Calculated properties

compound; space group; functional; compression modulus [GPa]
TiZnAl; P63/mmc; r2SCAN; 119
CaMgSn2O6; Pmn21, No. 31; MACE-MPA-0 (machine-learned potential); 152